Calculated properties

r2SCAN run on W6GeSi (P4mm) finished: volume of the conventional unit cell = 121.9 Å³, number of formula units Z = 1
r2SCAN+D3(BJ) run on Al3InP2As2 (P3m1, trigonal) finished: unit cell volume = 181.2 Å³, number of formula units Z = 1
MACE-MPA-0 (machine-learned potential) run on NiIr3La2P4 (P-4m2, tetragonal) finished: conventional cell volume (Z = 1) = 170.1 Å³, volume per atom = 17.01 Å³
PET-OMAD-S+D3(BJ) (machine-learned potential) run on GaS (gallium(II) sulfide) (R3m, rhombohedral) finished: cell volume V (hexagonal axes) = 241.7 Å³, number of formula units Z = 6, volume per atom = 20.14 Å³
PET-OMAD-S+D3(BJ) (machine-learned potential) run on CuPt-ordered InGaSb2 (R3m) finished: cell volume (hexagonal axes) = 364.8 Å³, number of formula units Z = 3, volume per atom = 30.40 Å³
rev-vdW-DF2 run on MnGeCl6 (R3, rhombohedral) finished: volume of the conventional unit cell (hexagonal axes, 24 atoms) = 565.3 Å³
MACE-MPA-0+D3(BJ) (machine-learned potential) run on Mg3CdHgSeTe4 (Cm) finished: cell volume V (20 atoms) = 653.3 Å³
PBE+D3(BJ) run on Mo4S4SeTe3 (Cm, monoclinic) finished: unit-cell volume = 482.7 Å³, number of formula units Z = 2
BEEF-vdW run on Mo4N3 (C2/m) finished: conventional cell volume = 154.6 Å³, number of formula units Z = 2
AM05 run on AlCu (Pm-3m, cubic) finished: unit cell volume (Z = 1) = 25.91 Å³, volume per atom = 12.95 Å³
PET-OMat-S (machine-learned potential) run on Cu2OS (R-3m, rhombohedral) finished: unit-cell volume (hexagonal axes, 12 atoms) = 141.2 Å³
PBE run on InTlPt3Se2 (R-3m, rhombohedral) finished: unit-cell volume (hexagonal axes) = 503.4 Å³, number of atoms in the cell = 21, volume per atom = 23.97 Å³
r2SCAN run on CdMg4S4Te (I4/m, tetragonal) finished: cell volume V (20 atoms) = 398.0 Å³
PBEsol run on BaMgF4 (barium magnesium fluoride) (Cmcm, orthorhombic) finished: cell volume V = 341.2 Å³, number of formula units Z = 4, volume per atom = 14.22 Å³
HSE06 run on BiKSSe (P2/m, monoclinic) finished: unit cell volume = 231.7 Å³, number of atoms in the cell = 8, volume per atom = 28.96 Å³
HSE06 run on Ti4ZrRh (P4/mmm) finished: unit cell volume (Z = 1) = 103.2 Å³
r2SCAN run on Al5NiMg (I4/mmm, tetragonal) finished: cell volume V = 453.0 Å³, number of atoms in the cell = 28
PBEsol run on Hg2ZnCd9S12 (Cm, monoclinic) finished: conventional cell volume = 1171 Å³, number of atoms in the cell = 48
r2SCAN run on V8O15 (P-1, triclinic) finished: volume of the conventional unit cell = 456.8 Å³, number of atoms in the cell = 46
PBE run on NaHTa2O6 (R3, rhombohedral) finished: unit cell volume (hexagonal axes, Z = 3) = 386.9 Å³
HSEsol run on Ag2Tm5Na3Te10 (C2/m, monoclinic) finished: conventional cell volume (40 atoms) = 1152 Å³
MACE-MPA-0 (machine-learned potential) run on AlAs (aluminum arsenide) (Pa-3, cubic) finished: volume of the conventional unit cell (16 atoms) = 349.1 Å³
PBEsol run on InB3N3Sb (Cm, monoclinic) finished: conventional cell volume (Z = 2) = 256.3 Å³
MACE-MPA-0+D3(BJ) (machine-learned potential) run on ZrTe5 (zirconium pentatelluride) (Cmcm, orthorhombic) finished: volume of the conventional unit cell (Z = 4) = 786.1 Å³